{"compound": "NaHgPO₄", "space_group": "Cmcm, No. 63", "method": "r²SCAN", "volume of the unit cell [Å³]": 355.6, "number of atoms in the cell": 28}
{"compound": "L12 Fe3Ga", "space_group": "Pm-3m", "method": "optB86b-vdW", "volume of the unit cell (Z = 1) [Å³]": 47.48, "volume per atom [Å³]": 11.87}